When tetragonal MgGa₂SnAs₄ (I4̄2m, no. 121) (at 300 K) is calculated with r2SCAN+rVV10, the frequency below which heat is carried in 100 nm grains (50%) is 62 cm-1 and the frequency below which heat is carried in 100 nm grains (90%) is 145 cm-1. We ran DFT-r2SCAN on HfZr2N3 (Immm) and found that its elastic constant (C11) is 473 GPa, its elastic constant (C12) is 120 GPa, its elastic constant (C13) is 212 GPa, its elastic constant (C22) is 575 GPa, its elastic constant (C23) is 121 GPa and its elastic constant (C33) is 467 GPa. We ran DFT-r2SCAN on a neutral Sr interstitial in BaSr2Hf3O9 (P4/mmm) (30-atom cell) and found that its computed widest gap near the Fermi level is 3.369 eV and its computed gap between filled and empty levels is 0.000 eV. When KVOBr4 (C2) is calculated with r2SCAN+rVV10, the electron mass (at 10° from c) is 1.4 m_e, the electron mass (at 10° from the normal to the bc plane) is 8.1 m_e and the electron mass (along b) is 15 m_e.